DFT results

compound; space group; theory; result
ZrSiS; P4/nmm; vdW-DF-cx; formation energy -1.35 eV per atom
Cs2H2SiP4O14; P-1; r2SCAN meta-GGA; "nearest neighbours (H–O) 1.03 Å; nearest neighbours (P–O) 1.47 Å; nearest neighbours (Si–O) 1.76 Å; nearest neighbours (Cs–O) 3.00 Å"